First-principles data

Task: estimate the DFT-r2SCAN result for BaMgSn6 (space group P4/mmm).
Answer: mean Ba Bader volume 30.1 Å3, mean Mg Bader volume 9.1 Å3 and mean Sn Bader volume 34.9 Å3

Task: estimate the DFT-r2SCAN result for LiAcIrO5 (space group C2/c).
Answer: effective mass of electrons at an angle of 6° to the crystallographic c axis 0.99 m₀, conduction-band effective mass 6° off the bc-plane normal 4.2 m₀ and m_e*[010] 13 m₀

Q: What does r2SCAN+rVV10 shifted to the HSE06 gap give for Fr2TaBr6 (space group Fm-3m)?
A: The static refractive index n(0) is 2.07, the ion-clamped dielectric constant is 4.30, the RI at 589 nm is 1.83, the direct absorption onset at α = 1 μm⁻¹ is 1.40 eV, the theoretical energy difference ΔE (absorption onset minus band gap) is 0.11 eV and the direct absorption onset at α = 10 μm⁻¹ is 1.41 eV.

Task: estimate the r2SCAN shifted to the HSE06 gap result for Yb6IrO12 (space group R-3).
Answer: static refractive index n(0) 2.49, ion-clamped dielectric constant 6.20, RI at 589 nm 3.14, long-wavelength birefringence 0.065, birefringence at 589 nm 0.291 and direct absorption onset at α = 1 μm⁻¹ 1.85 eV